Simulation summary

MoCu4O5 in P-43m, No. 215 by HSE06 => theoretical bandgap energy 3.60 eV
In3IrSc3Si2 in P-62m, No. 189 by r2SCAN => scandium 3d occupation number per atom 1.9, occupied Sc 3d band center relative to the Fermi level -2.26 eV, iridium 5d occupation number per atom 8.1, occupied Ir 5d band center relative to the Fermi level -2.99 eV, indium 5s occupation number per atom 1.0, occupied In 5s band center relative to the Fermi level -7.01 eV
Ag2BeGeTe4 in Ama2, No. 40 by PBEsol => heat of formation -0.07 eV per atom
Ba8Si in I4/mmm, No. 139 by r2SCAN => shear modulus μ 4.3 GPa, elastic modulus 11.0 GPa, Poisson's ratio ν 0.29, density 3.64 g/cm³, bulk modulus B 7.7 GPa, elastic anisotropy (universal index) 5.6
VSrKF6 in P-31c, No. 163 by r²SCAN+U shifted to the HSE06 gap => refractive index in the long-wavelength limit 1.42, high-frequency dielectric constant ε∞ 2.01, real refractive index (589 nm) 1.43, Δn (long-wavelength limit) 0.030, double refraction for 589 nm light 0.031, Abbe no. 82
In4Ag2La3 in C2/m, No. 12 by r2SCAN => single-crystal elastic constant C46 -2.8 GPa
FeCsSiO4 in Pmc2_1, No. 26 by HSE06 => volume 17.4 A^3/atom
MnCaI4 in C2/m, No. 12 by r²SCAN+U+rVV10 => average Bader charge of Ca 1.51 e, average Bader charge of Mn 1.23 e, average Bader charge of I -0.68 e
hexagonal Pd2Si (11-21) on top of orthorhombic BaAg2 (011) by r²SCAN+rVV10 => work per unit area to separate the interface into two free surfaces 1.76 J/m², minimum interfacial distance 2.66 angstrom, Φ(Pd2Si) − Φ(BaAg2) 2.73 eV
La2MgCa in Pmm2, No. 25 by r2SCAN => heat of formation 0.01 eV per atom
L12 Co3Ta(311) surface, t_film = 6.5 Å by PBEsol => total magnetic moment per atom 0.63 Bohr magnetons per atom
YNaCs2Cl6 in Fm-3m, No. 225, free carriers (electrons) by r²SCAN + SOC => Seebeck coefficient S at T = 600 K and doping concentration 1e+18 cm⁻³ -757 uV/K, Seebeck coefficient S at T = 600 K and doping concentration 1e+19 cm⁻³ -559 uV/K, Seebeck coefficient S at T = 600 K and doping concentration 1e+20 cm⁻³ -362 uV/K, Seebeck coefficient S at T = 600 K and doping concentration 1e+21 cm⁻³ -174 uV/K
Sc3ZrNi2 in Pmc21 by r2SCAN => unscreened plasma energy of the conduction electrons 2.41 eV, smallest eigenvalue of the unscreened plasma frequency tensor 2.19 eV, lowest plasmon energy 13.79 eV, absorptance averaged over the solar spectrum in the opaque limit 48 %, T_vis of a 10 nm film 26 %, hyperbolic bandwidth 0.00 eV
Ga3In2NiY3 in P-62m, No. 189 by r2SCAN => shear modulus μ 42.5 GPa, elastic modulus 107 GPa, Poisson's ratio ν 0.26, density 6.66 g/cm³, bulk modulus B 74.7 GPa, elastic anisotropy (universal index) 1.2
Nb2Al in I4/mmm by PBEsol => single-crystal elastic constant C13 112.2 GPa, single-crystal elastic constant C33 248.5 GPa, single-crystal elastic constant C44 43.75 GPa, Poisson's ratio (Hill) 0.343, longitudinal sound velocity vl (polycrystalline) 5.830 km/s, transverse wave speed cT in a polycrystalline solid 2.848 km/s
RaCo3V2O10H2 in R-3m, No. 166 by r²SCAN+U => 300 K effective density of valence-band states NV 7.4e+19 per cm³, VB1–VB2 splitting in the spin channel of the VBM 0.18 eV, splitting between the highest spin-up and highest spin-down valence states 0.24 eV
Cu2Pd2Sr3Ge4 in Immm, No. 71 by r2SCAN => density of states at the Fermi energy 0.49 per eV per atom
InZn3Ag4Ca2 in P-4m2, No. 115 by r2SCAN => theoretical bandgap energy 0.00 eV
Cu2Si in Cm by r2SCAN => volume 12.1 A^3/atom
TiOF in Pmmn, No. 59 by r²SCAN+U+rVV10 => shortest Ti–O bond length 1.96 angstrom, shortest Ti–F bond length 2.03 angstrom
In4TaTi5 in P4/mmm, No. 123 by r2SCAN => titanium 3d occupation number per atom 2.9, occupied Ti 3d band center relative to the Fermi level -1.44 eV, tantalum 5d occupation number per atom 4.0, occupied Ta 5d band center relative to the Fermi level -2.09 eV, indium 5s occupation number per atom 1.1, occupied In 5s band center relative to the Fermi level -6.35 eV
BiSn3 in P4/mmm, No. 123 by r²SCAN+rVV10 => absorptive part of the interband relative permittivity at 0.5 eV 129, absorptive part of the interband relative permittivity at 0.75 eV 100, absorptive part of the interband relative permittivity at 1 eV 62, absorptive part of the interband relative permittivity at 1.25 eV 33, absorptive part of the interband relative permittivity at 1.5 eV 19, absorptive part of the interband relative permittivity at 2 eV 8.4
Nb2ZrMgO8 in P2, No. 3, Lu dopant on a Zr site, 1 out of 4 by HSE06 => theoretical largest gap near EF 4.275 eV, theoretical occupied-unoccupied gap 0.029 eV, net spin magnetic moment per cell 1 Bohr magnetons, largest atomic spin magnetic moment 0.253 Bohr magnetons
PdBa2O2F2 in I4/mmm, No. 139 by r2SCAN => size of the O NMR quadrupolar coupling CQ 10.5 MHz, highest nuclear quadrupole resonance frequency of oxygen 3.13 MHz, Vzz at the F nucleus 1.30 ×10²¹ V/m², ηQ(F) 0.00